Bi5S8 (F-43m, No. 216) | r2SCAN+rVV10 | volumetric mass density 5.60 g/cm³ | formation energy with respect to competing phases 138 meV per atom | cohesive energy 3.17 eV/atom | DOS at E_F 0.24 per eV per atom
HgZn7Ge8Te8O48 (P312) | r2SCANh | theoretical band-gap energy 3.31 eV
Al2O3–HfO2–SiO2 glass (36.1 mol% Al2O3, 49 mol% HfO2, 15 mol% SiO2) | r2SCAN+rVV10 (remark: a learned potential made the glass; this method failed its lab check; its conductivities tend to be low) | Allen-Feldman thermal conductivity at 100 K 0.365 W/(m K) | Allen-Feldman thermal conductivity at 150 K 0.546 W/(m K) | Allen-Feldman thermal conductivity at 200 K 0.688 W/(m K) | Allen-Feldman thermal conductivity at 250 K 0.796 W/(m K) | Allen-Feldman thermal conductivity at 400 K 0.980 W/(m K) | Allen-Feldman thermal conductivity at 500 K 1.04 W/(m K)
BiRhS (P213), O on S's site, in the growth that favours it most | r2SCAN with HSE06 band edges (remark: further charges may be stable) | E_f(q = 0, E_F = E_VBM) 1.22 eV